First-principles data

Within r2SCAN, ordered Hf1.5Ti2.5Zn (Amm2, no. 38) is found to have an enthalpy of formation of -0.1 eV atom⁻¹.
Within r2SCAN, MoIr5 (P-62m, no. 189) is found to have an enthalpy of formation of -0.2 eV atom⁻¹.
BaIrAlO6 (P-31c, no. 163) was studied in GAM, where its enthalpy of formation equals -1.4 eV atom⁻¹.
CoS2 (Pa-3) was studied in rev-vdW-DF2, where its enthalpy of formation equals -0.5 eV atom⁻¹. Measurements on it find a formation enthalpy of -0.464 eV/atom (cattierite, 298 K).
Within r2SCAN, CaB2TeO6 (P3_2, no. 145) is found to have an enthalpy of formation of -2.4 eV atom⁻¹.
Within r2SCAN, V5Co8 (R-3m) is found to have an enthalpy of formation of 0.0 eV atom⁻¹.
Within r2SCAN, CaScMg6 (P-6m2) is found to have an enthalpy of formation of 0.0 eV atom⁻¹.
Ti8Mo2Fe (C2/m, no. 12) was studied in r2SCAN, where its enthalpy of formation equals 0.0 eV atom⁻¹.
Within r2SCAN, PbPa2MoO8 (Cmmm, no. 65) is found to have an enthalpy of formation of -2.8 eV atom⁻¹.
A disordered solid solution of Mo0.65Mn0.35Te2 (P6_3/mmc, no. 194) was studied in r2SCAN+rVV10, where its enthalpy of formation equals -0.2 eV atom⁻¹.
Nb2Zr2C3 (R3m, no. 160) was studied in r2SCAN, where its enthalpy of formation equals -0.8 eV atom⁻¹.
CaYPtCu (F-43m) was studied in r2SCAN, where its enthalpy of formation equals -0.6 eV atom⁻¹.
LiMgGe (C2/c, no. 15) (spin-paired calculation) was studied in r2SCAN, where its enthalpy of formation equals -0.3 eV atom⁻¹.
TiV3Mo2Ru2N4 (C2, no. 5) was studied in LDA (remark: doubtful: it includes the strain energy of another functional's geometry), where its enthalpy of formation equals -0.8 eV atom⁻¹.
Al2In2PAsSb2 (Cm, no. 8) was studied in PBEsol, where its enthalpy of formation equals -0.2 eV atom⁻¹.
Within r2SCAN+rVV10, Ag(BF4)2 (C2/m, no. 12) is found to have an enthalpy of formation of -2.6 eV atom⁻¹.
Within LDA, Pd5Ge (C2/m, no. 12) (remark: doubtful: it includes the strain energy of another functional's geometry) is found to have an enthalpy of formation of -0.3 eV atom⁻¹.
ordered Mg0.5Cd0.5S (P3m1, no. 156) was studied in PBEsol, where its enthalpy of formation equals -1.0 eV atom⁻¹.
Within BEEF-vdW, A15 triniobium germanide is found to have an enthalpy of formation of -0.3 eV atom⁻¹.
manganese aluminium boride MAB phase (Cmmm, no. 65) was studied in RPA@PBEsol (remark: doubtful: it includes the strain energy of another functional's geometry), where its enthalpy of formation equals -0.4 eV atom⁻¹.
Within PBEsol, Ta3TiW2C3 (P3m1, no. 156) is found to have an enthalpy of formation of -0.5 eV atom⁻¹.
La2TbTiO6 (P2_1/c, no. 14) was studied in r2SCAN+U, where its enthalpy of formation equals -3.7 eV atom⁻¹.
Within r2SCAN, CaRu2B2 (I4/mmm, no. 139) is found to have an enthalpy of formation of -0.4 eV atom⁻¹.
Within r2SCAN, HfFeGe (I4/mmm, no. 139) is found to have an enthalpy of formation of -0.5 eV atom⁻¹.
Within r2SCAN, Pb2V3O9 (P-3m1, no. 164) is found to have an enthalpy of formation of -2.1 eV atom⁻¹.
Pb8S3SeTe4 (R-3m, no. 166) was studied in PET-OMat-S (machine-learned potential), where its enthalpy of formation equals -0.5 eV atom⁻¹.
Hf2SSeTe2 (Pmm2, no. 25) was studied in HSE06 (remark: doubtful: it includes the strain energy of another functional's geometry), where its enthalpy of formation equals -1.1 eV atom⁻¹.
Ni3Ir8 (C2/m) was studied in r2SCAN, where its enthalpy of formation equals 0.0 eV atom⁻¹.
Within r2SCAN, Ca2YCu9 (R-3m, no. 166) is found to have an enthalpy of formation of -0.1 eV atom⁻¹.
Y2TiInN (P4/mmm, no. 123) was studied in r2SCAN, where its enthalpy of formation equals -1.1 eV atom⁻¹.
RuSi31 (I-43m, no. 217) was studied in r2SCAN, where its enthalpy of formation equals 0.0 eV atom⁻¹.
ordered Hf0.5Zr0.5N (P-6m2, no. 187) was studied in r2SCAN, where its enthalpy of formation equals -1.9 eV atom⁻¹.